1. Zn2Cd [No. 191]: r2SCAN meta-GGA cell volume 52.08 Å³, number of formula units Z 1
2. AsGa3N4 [No. 25]: GGA-PBEsol cell volume 98.62 Å³, number of formula units Z 1, volume per atom 12.33 Å³
3. RbTh2As3O12 [No. 15]: r2SCAN meta-GGA cell volume 1064 Å³, number of formula units Z 4, volume per atom 14.78 Å³
4. Ti3Co2Si3 [Cmcm]: GGA-PBE cell volume (32 atoms) 437.1 Å³
5. Ba6N2BiAs [No. 225]: PET-MAD-S 1.6+D3(BJ) (machine-learned potential) cell volume 1271 Å³, number of atoms in the cell 40, volume per atom 31.77 Å³
6. Pd5IrAs [No. 123]: GGA-PBEsol cell volume 106.5 Å³, number of formula units Z 1
7. K3RbPo2 [No. 115]: GGA-PBEsol cell volume 292.7 Å³, number of formula units Z 1
8. Ba2H3Br [No. 164]: PET-OMat-S (machine-learned potential) cell volume (6 atoms) 134.3 Å³
9. HgBi2 [P-3m1]: HSE06 hybrid DFT cell volume (Z = 1) 103.2 Å³
10. lead nickel tungstate (Pb2NiWO6) [No. 225]: SevenNet-l3i5 (machine-learned potential) cell volume 523.3 Å³, number of formula units Z 4
11. half-Heusler BiPtYb: r²SCAN+rVV10 cell volume 296.9 Å³, number of atoms in the cell 12
12. FeB-type NiY: r2SCAN meta-GGA cell volume (8 atoms) 161.0 Å³, volume per atom 20.13 Å³
13. sodium hexafluorotantalate (NaTaF6) [No. 132]: HSE06 hybrid DFT cell volume 230.4 Å³, number of formula units Z 2, volume per atom 14.40 Å³
14. Ti2Ni [Fd-3m]: r2SCAN meta-GGA cell volume (Z = 32) 1420 Å³
15. PtIrCaB2 [No. 22]: r2SCAN meta-GGA cell volume (40 atoms) 596.4 Å³, volume per atom 14.91 Å³
16. GaMn2Ti [No. 225]: OFR2 (remark: doubtful) cell volume (Z = 4) 203.0 Å³
17. UK3Rb2S6 [No. 12]: r²SCAN+rVV10 cell volume 728.2 Å³, number of formula units Z 2, volume per atom 30.34 Å³
18. Ir2Co2C [No. 123]: GGA-PBE cell volume 59.60 Å³, number of formula units Z 1
19. GaFeY2 [No. 123]: r2SCAN meta-GGA cell volume (Z = 1) 88.32 Å³
20. NiMg2O4 [No. 74]: DFT-LDA cell volume 276.3 Å³, number of atoms in the cell 28, volume per atom 9.869 Å³
21. Pd4Mg [No. 198]: r2SCAN meta-GGA cell volume (20 atoms) 305.0 Å³, volume per atom 15.25 Å³
22. NpCl2F [No. 8]: r²SCAN+rVV10 cell volume (Z = 8) 741.1 Å³
23. CaZrP2 [R-3m]: r2SCAN meta-GGA cell volume (hexagonal axes) 255.6 Å³, number of formula units Z 3
24. AlZr4As [No. 107]: r2SCAN meta-GGA cell volume 243.8 Å³, number of atoms in the cell 12